Computed values

DFT-r2SCAN run on CaAu2P (Cm) finished: interband ε_2 averaged over 800–2500 nm = 6.1
DFT-r2SCAN run on BaMg2Te3 (P-3m1) finished: calculated smallest direct gap = 2.03 eV
DFT-r2SCAN run on Pd5SnTe (P4/mmm) finished: enthalpy of formation = -0.4 eV atom⁻¹
r²SCAN+rVV10 run on WSi2(101)/AlSb(110) stack finished: minimum interfacial distance = 2.50 Å, interface dipole Δ = 0.980 eV
DFT-r2SCAN run on PdCrO4 (I4_1md) finished: bare plasma frequency ω_pl = 1.23 eV, rms Fermi velocity ⟨v_F²⟩^(1/2) = 1.74 ×10⁵ m/s, interconnect figure of merit ρλ = 58.9 ×10⁻¹⁶ Ω m², ω_p,min = 1.16 eV, largest intraband plasma frequency = 1.26 eV, ρ × λ (best axis) = 57.5 ×10⁻¹⁶ Ω m²
DFT-r2SCAN run on Mg4Zn3Sn (P4/mmm) finished: DOS at the Fermi level = 0.34 per eV per atom
DFT-HSE06 run on In2GaAlSb4 (R3m) finished: volume per atom = 32 Å³ per atom
DFT-HSE06 run on Cu2O3 (Fdd2), Pd substituting for Cu, 1 in 12 (remark: doubtful: it relaxed to a cell whose proportions differ from the given one's by over 8%) finished: calculated largest energy gap near the Fermi level = 0.636 eV, calculated ε(lowest unoccupied) − ε(highest occupied) = 0.000 eV